First-principles data

According to PBEsol, C14 Laves phase NbFe2 in P63/mmc has a spin moment per Fe atom of 0.88 μ_B. At the revTPSS level, ilmenite FeTiO3 in No. 148 shows a spin moment per Fe atom of 3.40 μ_B. In experiments on it, the ordered moment is 4 μB (ilmenite, for Fe).